Crystal, Space group, System, Method, Result
Ge2ON2, "Cmc21, orthorhombic", "Ni_Ge, in equilibrium with the phases into which the crystal would decompose", r²SCAN with HSE06 band edges, formation energy (EF = Eg/2) 4.00 eV
Cu2In2SeS3, "C2, monoclinic", "Cu_In, in the growth that favours it most", r²SCAN with HSE06 band edges, E_form at the VBM (q = -2) 2.11 eV
Al3BN2P2, Cm, on the lattice of Al3BN2As2, r2SCAN, avg. NN distance rNN 1.895 Å; mean first-shell distance ⟨R⟩ for the P site 2.180 Å
shandite Co3InSnS2, -, -, r2SCAN, G 72.0 GPa; E 178 GPa; Poisson's ratio 0.24; ρ 7.32 g/cm³; incompressibility K 113 GPa; universal anisotropy index A^U 0.23